Crystal; Space group; Functional; Remark; Electron effective mass [m₀]
CsTlHfF₆; P312; r2SCAN; -; 1.30
PdAlCrO₆; P4₂nm; r2SCAN; -; 0.79
C₇H₁₀N₂O; Pca2₁; r2SCAN+rVV10; -; 4.20
Np₂H₂Br₃Cl; P3m1; r2SCAN+rVV10; -; 29.00
strontium orthovanadate; R3̄m; r2SCAN; -; 2.21
CsRb2ZrCl8; P2/m; r2SCAN+rVV10; -; 0.41
K₂HfF₄Cl₂; C2/m; r2SCAN; doubtful: two programs disagree under PBEsol; 3.53
Cs2CaI4; I4/mmm; LDA; -; 0.32
Rb₂NaNpSe₄; P2/m; r2SCAN+rVV10; -; 5.10
Ag₂HfF₇; C2/c; r2SCAN; -; 4.90
RaPb₂Br₆; P3̄1m; r2SCAN+rVV10; -; 0.53
Mg2SnSiAs4; I-4; HSE06; -; 0.13
GaB₄As₃PSb; P1; PBEsol; doubtful; 0.30
beryllium oxide; P4₂/mnm; WC; -; 0.57
Na₂NiCl₂F₂; C2/m; r2SCAN+U; -; 4.30
BaPdTe; I4₁md; BEEF-vdW; -; 0.13
ZrSnSe₄; Cmc2₁; r2SCAN+rVV10; -; 0.61
RbBrCl₂; R3̄m; HSE06; -; 0.96
PbHg₂ZnTe₄; P3m1; v2-sregTM; -; 0.08
Y3InO6; R-3; r2SCAN; -; 0.48
KNa₂POS₃; Cm; r2SCAN+D3(BJ)-ATM; doubtful; 1.57
Sr₅V₂N₆; C2/c; r2SCAN; -; 1.70
KRbNa2ZrTe4; P2; SG4; -; 1.11
Ga2Si2O7; P21/c; BEEF-vdW; -; 0.41
KBaSrO6At; F-43m; PBEsol; -; 0.50
Na₂Cu₂USe₄; C2/m; r2SCAN; -; 8.50
C₈H₆CrO₃; P2₁/c; r2SCAN+rVV10; -; 12.00
PbSn(AsO4)2; C2/m; r2SCAN; -; 0.49
Ca₆Pb₂NH; Fm3̄m; r2SCAN; -; 0.23
Ag2CuTaTe4; P-42m; r2SCAN+rVV10; -; 1.10
C7H16F3NO3S; P-1; r2SCAN+rVV10; -; 1.10
K₂NaScBi₂; Ibam; r2SCAN+rVV10; -; 1.90